{"formula": "CdCu₂SSnTe₃", "sg": "Cm", "xc": "HSE06+SOC", "undoped conductivity over relaxation time (best conducting, 300 K) [×10¹⁸ per Ω m s]": 7.9e-06, "undoped conductivity over relaxation time (best conducting, 600 K) [×10¹⁸ per Ω m s]": 0.0099, "undoped conductivity over relaxation time (best conducting, 900 K) [×10¹⁸ per Ω m s]": 0.14, "undoped conductivity over relaxation time (second, 300 K) [×10¹⁸ per Ω m s]": 6e-06, "undoped conductivity over relaxation time (second, 600 K) [×10¹⁸ per Ω m s]": 0.0079, "undoped conductivity over relaxation time (second, 900 K) [×10¹⁸ per Ω m s]": 0.11}
{"formula": "KMo3Se3", "sg": "P63/m", "xc": "HSE06+SOC", "undoped conductivity over relaxation time (300 K) [×10¹⁸ per Ω m s]": 62, "undoped conductivity over relaxation time (600 K) [×10¹⁸ per Ω m s]": 75, "undoped conductivity over relaxation time (900 K) [×10¹⁸ per Ω m s]": 77}
{"formula": "MgSb₂Sr₂", "sg": "Cmc2₁", "xc": "r²SCAN+SOC", "remark": "The undoped crystal's own electrons and holes change the coefficient by 10 μV/K or more up to 10¹⁸ per cm³ at 900 K, and the second set's often at heavier doping and lower temperature too. Those values hang on the gap, and on giving electrons and holes the same relaxation time. r2SCAN usually makes a gap too narrow. HSE06 gives these bands a gap of 1.17 eV", "undoped conductivity over relaxation time (a, 600 K) [×10¹⁸ per Ω m s]": 0.00034, "undoped conductivity over relaxation time (a, 900 K) [×10¹⁸ per Ω m s]": 0.018, "undoped conductivity over relaxation time (b, 600 K) [×10¹⁸ per Ω m s]": 0.00011, "undoped conductivity over relaxation time (b, 900 K) [×10¹⁸ per Ω m s]": 0.0056, "undoped conductivity over relaxation time (c, 600 K) [×10¹⁸ per Ω m s]": 0.00012, "undoped conductivity over relaxation time (c, 900 K) [×10¹⁸ per Ω m s]": 0.0063}
{"formula": "AgBHg₂S₄", "sg": "Pmn2₁", "xc": "HSE06+SOC", "undoped conductivity over relaxation time (900 K) [×10¹⁸ per Ω m s]": 0.00028}